Computed values

V6Si4O17 in P1; r2SCAN+U; formation energy from the elements: -2.77 eV/atom
GePtO4 in I41md; vdW-DF2 (remark: doubtful: it includes the strain energy of another functional's geometry); formation energy from the elements: -1.06 eV/atom
ReAlSi in I4mm; DFT (r2SCAN); formation energy from the elements: -0.52 eV/atom
Nb4WMo3 in I4/mmm, I4/mmm order with 50% unlike pairs; OFR2 (remark: doubtful: it includes the strain energy of another functional's geometry); formation energy from the elements: -0.11 eV/atom